First-principles data

According to r2SCAN, the (100) surface of Ca4Ga6O12(O2) (Fmm2) has a specific surface energy of 1.44 J m⁻².
At the r2SCAN+rVV10 level, C10H8CoN14 (C2/c) shows a C11 of 23.6 GPa, a C12 of 17.6 GPa, a C13 of 20.5 GPa, a C22 of 55.5 GPa, a C23 of 25.0 GPa and a C33 of 29.9 GPa.
According to r2SCAN, AgCuNi2F8 (Cmmm) has a volume per atom of 11.9 A^3/atom.
At the r2SCAN level, W2NiRh (Pmm2) shows a real permittivity ε′ at 633 nm of 2.6 and an ε″(633 nm) of 26.